Computed values

Within r²SCAN, LaAu2In3 intermetallic (space group No. 12) is found to have an energy above hull of 31 meV/atom, a cohesive energy of 3.59 eV/atom, a states at Fermi level of 0.31 per eV per atom, an unenhanced Sommerfeld coefficient of 4.32 mJ/(mol K²), a density of 10.04 g/cm³ and a formation energy with spin-orbit coupling of -0.608 eV/atom. Within PBEsol+DMFT, HfRuIrGa (space group F-43m) is found to have an electronic heat capacity coefficient γ of 0.716 mJ/(mol K²).